ThOTe (P4/nmm, tetragonal); r²SCAN+rVV10; root-mean-square displacement of Th along one axis at 298 K: 0.069 angstrom; root-mean-square displacement of O along one axis at 298 K: 0.082 angstrom; root-mean-square displacement of Te along one axis at 298 K: 0.078 angstrom
Mg$_{2}$TaIr$_{2}$ intermetallic (I4/mmm, tetragonal); r2SCAN; volume: 16.8 A^3/atom
RbAlS$_{2}$ (rubidium aluminum sulfide) (C2/c, monoclinic); r²SCAN+D4; electron effective mass: 0.34 mₑ
ordered W$_{0.25}$Mo$_{0.75}$Te$_{0.5}$S$_{1.5}$ (P$\bar{6}$m2, hexagonal); r²SCAN+rVV10; unscreened plasma frequency: 0.53 eV; root mean square (RMS) electron velocity on the Fermi surface: 1.80 ×10⁵ m/s; product of resistivity and mean free path: 348 ×10⁻¹⁶ Ω m²; minimum plasma frequency: 0.00 eV; maximum Drude plasma frequency: 0.65 eV; best-axis ρλ: 232 ×10⁻¹⁶ Ω m²
LaRu$_{2}$Si$_{2}$ (lanthanum ruthenium silicide) (I4/mmm, tetragonal); r2SCAN; median phonon energy weighted by contribution to the resistivity at 77 K: 14 meV
SiO$_{2}$(101) (I$\bar{4}$2d) on top of orthorhombic Si$_{2}$N$_{2}$O(010); r²SCAN+rVV10 with HSE06 band edges; valence-band offset (SiO$_{2}$ minus Si$_{2}$N$_{2}$O): -1.54 eV; conduction-band offset (SiO$_{2}$ minus Si$_{2}$N$_{2}$O): -0.359 eV
Na$_{5}$P$_{3}$O$_{10}$·6H$_{2}$O (P$\bar{1}$, triclinic); r²SCAN+rVV10; second-order elastic constant C$_{45}$: -0.3 GPa; second-order elastic constant C$_{46}$: 0.5 GPa; second-order elastic constant C$_{56}$: -1.6 GPa
La$_{2}$MnIr$_{3}$As$_{4}$ (lanthanum manganese iridium arsenide) (P$\bar{4}$m2, tetragonal); r2SCAN; resistivity–mean free path product along the worst axis: 41.8 ×10⁻¹⁶ Ω m²
La$_{15}$Ge$_{9}$O (P6$_{3}$mc, hexagonal), (10$\bar{1}$1) slab; r2SCAN (remark: perhaps lowered by a distortion); E$_{surf}$: 0.86 J/m2
Sr2CaWO6 (P21/c), Li on Ca's site; r²SCAN with HSE06 band edges; (0/-1) acceptor level above the valence band: 1.19 eV; (0/-1) acceptor level below the conduction band: 3.44 eV
BaRh$_{2}$Zn$_{5}$ intermetallic (Immm, orthorhombic); r2SCAN; ⟨V$_{Bader}$⟩(Ba): 27.8 Å³; ⟨V$_{Bader}$⟩(Rh): 22.3 Å³; ⟨V$_{Bader}$⟩(Zn): 17.6 Å³
K$_{2}$AgAs (potassium silver arsenide) (Cmcm, orthorhombic); HSE06; calculated energy band gap: 1.72 eV
Ta$_{4}$WMn intermetallic (P4/mmm, tetragonal), (100) slab, outermost layer a half-occupied layer of Ta$_{2}$W, subsurface Ta$_{2}$Mn; r2SCAN; average surface stress (f$_{xx}$ + f$_{yy}$)/2 (positive in tension): 2.7 N/m
Ce$_{2}$O$_{2}$Cl$_{5}$ (Cmmm, orthorhombic), (010) in-plane biaxial strain of -2.25%; HSE06; average DOS within approximately ±0.2 eV of the Fermi level: 0.373 states/eV per atom
MgAgSn (I4/mmm), (110) surface, 6.8 Å film; HSE06 (remark: doubtful: it includes the strain energy of another functional's geometry); E$_{surf}$: 0.69 J/m2
Bi2Si3O9 (P63/m), Si vacancy; r²SCAN with HSE06 band edges; no. of unpaired electrons for defect charge +3: 1; no. of unpaired electrons for defect charge +2: 0.00; no. of unpaired electrons for defect charge 0: 0.00; no. of unpaired electrons for defect charge -1: 1; no. of unpaired electrons for defect charge -2: 0.00; no. of unpaired electrons for defect charge -4: 0.00
Sc$_{3}$Mg intermetallic (P4/mmm, tetragonal); r2SCAN; ⟨V$_{Bader}$⟩(Sc): 21.5 Å³; ⟨V$_{Bader}$⟩(Mg): 28.0 Å³
AuTaWTe$_{5}$ (gold tantalum tungsten telluride) (P2/m, monoclinic); r²SCAN+rVV10; formation energy per atom: -0.18 eV/atom
CaGdO$_{2}$ (calcium gadolinium oxide) (R$\bar{3}$m, rhombohedral), (0001) slab; r2SCAN; E$_{surf}$: 1.15 J/m2
Sr$_{3}$Ir$_{2}$Zn$_{4}$ intermetallic (C2/m, monoclinic); r2SCAN; second-order elastic constant C$_{44}$: 24.7 GPa; second-order elastic constant C$_{55}$: 17.7 GPa; second-order elastic constant C$_{66}$: 23.0 GPa; second-order elastic constant C$_{15}$: -2.7 GPa; second-order elastic constant C$_{25}$: -12.8 GPa; second-order elastic constant C$_{35}$: 0.9 GPa
ordered Zr$_{0.5}$Ti$_{0.5}$ (P$\bar{3}$m1, trigonal), (2+2) SL; HSE12; calculated energy band gap: 0.00 eV
L21 YbAu$_{2}$In; r2SCAN; second-order elastic constant C$_{11}$: 103 GPa; second-order elastic constant C$_{12}$: 76.2 GPa; second-order elastic constant C$_{44}$: 26.3 GPa
Na$_{3}$Tl(NO$_{3}$)$_{4}$ (R32, rhombohedral); r2SCAN; basal-plane hole effective mass: 11 mₑ
BaMg$_{2}$In intermetallic (Cmcm, orthorhombic); r2SCAN (remark: metallic, and in good metals electrons carry most of the heat); bulk-to-shear modulus ratio: 1.65; longitudinal sound velocity: 3.73 km s⁻¹; sound velocity v$_{T}$ (shear mode): 2.16 km s⁻¹; Debye sound velocity v$_{D}$: 2.39 km s⁻¹; Debye temperature: 224 K; theoretical minimum κ$_{L}$: 0.44 W m⁻¹ K⁻¹
Ti2WRh9 (P4/mmm); r2SCAN; shear modulus of elasticity: 158 GPa; modulus of elasticity in tension: 397 GPa; Poisson's ratio: 0.25; crystal density: 11.9 g/cm³; K: 269 GPa; universal anisotropy index A^U: 0.34
amorphous hafnium-silicon-nitrogen-oxygen (18.2 at.% Hf, 18.2 at.% Si, 18.2 at.% N and 45.5 at.% O), fluorine substitutional on nitrogen, mean across sites; r2SCAN (remark: the same calculation in HSE06 failed its lab check in oxides; a learned potential made the glass); (+2/+1) double donor level above the valence band: 2.29 eV; (+1/0) donor level above the valence band: 1.86 eV; (0/-1) acceptor level above the valence band: 3.30 eV; (+2/0) transition level above the valence band: 2.08 eV; (+1/-1) transition level above the valence band: 2.58 eV
olivine-type MgCoSiO$_{4}$; r²SCAN+U; E$_{hull}$: 13 meV/atom; crystal density: 3.97 g/cm³
Ti2NbAl (Cmcm); r2SCAN; bulk elastic modulus: 134 GPa
Ni3Ir (Imm2); r2SCAN; net magnetization: 0.65 μB/atom
NbVMo$_{2}$ intermetallic (Fm$\bar{3}$m, cubic); OFR2; average DOS within approximately ±0.2 eV of the Fermi level: 0.684 states/eV per atom; average Fermi velocity: 6.562 10⁵ m/s
cubic BAs(110) on top of spinel Ag$_{2}$MoO$_{4}$(110); r²SCAN+rVV10 with HSE06 band edges; valence-band offset (BAs minus Ag$_{2}$MoO$_{4}$): 2.02 eV; conduction-band offset (BAs minus Ag$_{2}$MoO$_{4}$): 0.283 eV
TlCu$_{2}$BrCl$_{2}$ (P2$_{1}$/m, monoclinic); r²SCAN+rVV10; E$_{hull}$: 26 meV/atom; E$_{coh}$ per atom: 3.18 eV/atom; crystal density: 5.77 g/cm³; formation energy E$_{f}$ calculated with spin–orbit coupling (SOC): -0.690 eV/atom